Computed values

We ran r²SCAN with HSE06's shift on amorphous Ge25Si20In11Se44 (remark: a learned potential made the glass) and found that its index of refraction at 1550 nm is 3.555.

When glassy As39Ge30Te31 is calculated with r²SCAN with HSE06's shift (remark: a learned potential made the glass), the index of refraction at 1550 nm is 4.464.

We ran r²SCAN with HSE06's shift on amorphous Sb33Si25Te31Se11 (remark: a learned potential made the glass) and found that its index of refraction at 1550 nm is 4.136.

We ran r²SCAN with HSE06's shift on amorphous As20In18Se62 (remark: a learned potential made the glass) and found that its index of refraction at 1550 nm is 2.918.